Computed values

compound & space group & functional & remark & result \\
\hline
GaPuF$_{6}$ & Fm$\bar{3}$m & r²SCAN+U & - & unit cell volume 585.0 Å³; number of atoms in the cell 32 \\
Mg$_{3}$GeC$_{2}$N$_{6}$ & C2/m & DFT-PBEsol & doubtful: it relaxed to a cell whose proportions differ from the given one's by over 8% & unit cell volume (Z = 2) 280.3 Å³ \\
InGa$_{4}$N$_{5}$ & I$\bar{4}$m2 & r²SCAN+SOC & - & unit cell volume 242.7 Å³; number of formula units Z 2 \\
MgScRh$_{4}$ & F$\bar{4}$3m & DFT-r2SCAN & - & unit cell volume 383.3 Å³; number of atoms in the cell 24 \\